Ga2AlN3 (Imm2) was studied in HSE06, where its highest vibration at Γ, without the longitudinal shift, in HSE06 equals 718 cm⁻¹, its strength of the strongest infrared line in HSE06 equals 1639 km/mol per formula unit, its strength per volume of all the infrared lines in HSE06 equals 85.12 km/mol per Å³, its share of the strongest infrared line in the strength of all, in HSE06 equals 29 % and its frequency of the strongest infrared line in HSE06 equals 597 cm⁻¹.